Simulation summary

Compound, Symmetry, Method, Result
TeO2, P212121, r2SCAN+rVV10, net magnetic moment 0.00 μB per formula unit
Li4CdAs2, R3m, r2SCAN+rVV10, net moment 0.00 μB/formula unit